[DFT (r2SCAN)] Sr6PtZn2 (P21/c): total magnetic moment per atom = 0.03 μ_B/atom
[DFT (r2SCAN)] orthorhombic K₂Sb(SO₄)F₃ (P2₁2₁2₁, #19): zz component of the Sb electric-field-gradient tensor in its principal axis system = -32.5 ×10²¹ V/m², quadrupole asymmetry parameter for antimony = 0.10, Sb quadrupolar coupling magnitude = 427 MHz, position of the highest-frequency peak in the antimony NQR spectrum = 128 MHz, zz component of the S electric-field-gradient tensor in its principal axis system = -2.20 ×10²¹ V/m², quadrupole asymmetry parameter for sulfur = 0.96
[DFT (r2SCAN)] orthorhombic MnPb₄ (Fmmm, #69), -2% equibiaxial strain in (001) (remark: not the ground state): total magnetic moment per atom = 0.00 μ_B/atom
[r2SCAN+rVV10] (001) β-AuSe surface, outermost layer half a layer of Au, subsurface Se: direction-averaged surface stress (tensile positive) = 0.0 N/m
[optB88-vdW] orthorhombic Li₂TiSe₃ (Imm2, #44): average volume per atom = 24.6 Å³ per atom
[DFT (r2SCAN)] orthorhombic Sc₄NSe₃ (Cmmm, #65): real part ε1 of the complex permittivity for 633 nm light = 2.0, Im(ε) at 633 nm = 6.6
[DFT (r2SCAN)] tetragonal WRh₄Zn₃ (P4/mmm, #123): absorption cross section per unit volume of a small sphere in water from 400 to 700 nm = 7.9 μm²/μm³, absorption cross section per unit volume of a small sphere in water from 700 to 1350 nm = 3.8 μm²/μm³
[EAM (force field)] hexagonal CoNiCu₂ (P6̄m2, #187): average volume per atom = 11.5 Å³ per atom
[DFT (r2SCAN)] tetragonal Lu₂Ge₂O₇: bulk-to-shear modulus ratio = 2.28, vl = 5.85 km/s, transverse sound velocity = 3.08 km/s, average speed of sound = 3.44 km/s, θ_Debye = 440 K, minimum lattice thermal conductivity = 1.2 W/m-K
[r2SCAN+rVV10 and r2SCAN] orthorhombic Ba₂YScS₅ (Cmc2₁, #36): dimensionless Fröhlich coupling strength for electrons = 1.72, e⁻ polaron binding energy = 61 meV, m*_pol (electron) = 0.74 m₀, dimensionless Fröhlich hole–phonon coupling constant = 2.13, stabilisation energy of the hole polaron = 75 meV, m* (hole polaron) = 1.2 m₀
[SCAN+rVV10] rhombohedral Ag₂WBr₆ (R3̄, #148) (remark: doubtful: it includes the strain energy of another functional's geometry): E_form = -0.53 eV/atom
[DFT (r2SCAN)] monoclinic SrCa₃Pt (C2, #5): free-carrier plasma frequency = 2.34 eV, rms band velocity at the Fermi level = 3.86 ×10⁵ m/s, ρ·λ = 36.1 ×10⁻¹⁶ Ω m², lowest plasma frequency ωp = 2.29 eV, maximum plasma energy ħω_p = 2.44 eV, best-axis ρλ = 33.5 ×10⁻¹⁶ Ω m²
[r2SCAN+rVV10] TlSrSbI6 (P312): electron DOS mass mde = 2.2 m₀, effective density of states in the conduction band at 300 K = 8.3e+19 per cm³, E_CB2 − E_CB1 = 0.00 eV, effective hole mass = 1.1 m₀, hole density-of-states effective mass = 1.2 m₀, 300 K effective density of valence-band states NV = 3.3e+19 per cm³
[DFT (r2SCAN)] BiScSe3 (P21/m): average volume per atom = 30.2 Å³ per atom
[r2SCAN+rVV10] monoclinic K₂Sc₂NpSe₆ (C2/m, #12), neptunium-237 Mössbauer spectra: Np Mössbauer shift δ (w.r.t. NpAl₂) = -2 mm/s
[r2SCAN+rVV10] ZrPtGe(001) [Pnma]/CdO(100) [Fm3̄m] interface (remark: this method failed a lab check: work of separation): interface separation energy = 1.91 J/m^2
[DFT (r2SCAN)] orthorhombic InGaAl₂N₄ (Amm2, #38), -1% equibiaxial strain in (001): largest In–ligand distance in the first coordination shell = 2.109 angstrom, strain perpendicular to the (001) plane = 1.119 %
[DFT (r2SCAN)] orthorhombic WNi₃ (Pmmn, #59): calculated VBM–CBM gap = 0.00 eV
[DFT (r2SCAN)] tetragonal Y₅GaSi₂ (I4/mcm, #140): E_form = -0.70 eV/atom
[DFT (r2SCAN)] Ba3Al2N4 (C2/c), at 600 K: wavenumber below which modes carry 50% of the heat in a polycrystal with 100 nm grains = 90 cm-1, wavenumber below which modes carry 90% of the heat in a polycrystal with 100 nm grains = 453 cm-1
[hybrid DFT (HSE06)] monoclinic CdZn₂SeS₂ (Cc, #9): D_calc = 4.705 g/cm³, ⟨dNN⟩ = 2.397 angstrom, a-axis length = 6.909 angstrom, unit-cell parameter b = 12.06 angstrom, lattice constant c = 6.929 angstrom, conventional unit cell angle β = 109.2 °
[HSE06+SOC] monoclinic AuGa₅Te₈ (C2, #5): intrinsic Seebeck coefficient along the least conductive principal axis at 300 K = -363 μV/K, intrinsic Seebeck coefficient along the least conductive principal axis at 600 K = -216 μV/K, intrinsic Seebeck coefficient along the least conductive principal axis at 900 K = -160 μV/K
[r2SCAN+rVV10] rhombohedral Y₂S₃ (R3̄c, #167): E_form = -2.40 eV/atom; vs observed: Y2S3 (P21/m): formation enthalpy = -1180 kJ/mol (298 K)
[DFT (r2SCAN)] γ-MoC, Mo-site Ag, on 1 of 18 sublattice sites: density of states within about 0.4 eV of the Fermi energy = 0.279 states/eV per atom